Simulation summary

According to r²SCAN, NaS4SiY [P21] has a mean Na on-site force constant of 18 N/m, a mean Y on-site force constant of 125 N/m, a mean Si on-site force constant of 325 N/m and a mean S on-site force constant of 142 N/m.

At the PBEsol level, Ca2Se2SrTe [Cm] (remark: doubtful: it relaxed to a cell whose proportions differ from the given one's by over 8%) shows a formation enthalpy of -1.91 eV atom⁻¹.

At the HSE06 level, the tin–tungsten complex (Sn_Ga–W_In) in GaInO4Zn [P2/m] (modeled as an ordered alloy) (remark: Sn_Ga–W_In(+2) can rearrange into a lower defect; shallow levels aren't counted) shows a lowest stable net charge of 2 e.

According to r²SCAN, Ca3Ir3Si8 [F-43m] has a number of electrons per f.u. not assigned to any atom of 0.19.